Computed values

With r2SCAN meta-GGA, we obtain for Ca7SnN6 [Ibam] a Cv(50 K) of 46 J/(mol K), a Cv(100 K) of 137 J/(mol K), a Cv(200 K) of 248 J/(mol K), a Cv(298 K) of 293 J/(mol K), a Cv(600 K) of 333 J/(mol K) and a Cv(1000 K) of 343 J/(mol K).
With r2SCAN+rVV10, we obtain for Ba2HfMnSe5 [Cmc2_1] a Cv(50 K) of 99.0 J/(mol K), a Cv(100 K) of 170.1 J/(mol K), a Cv(200 K) of 207.9 J/(mol K), a Cv(298 K) of 216.9 J/(mol K), a Cv(600 K) of 222.3 J/(mol K) and a Cv(1000 K) of 224.1 J/(mol K).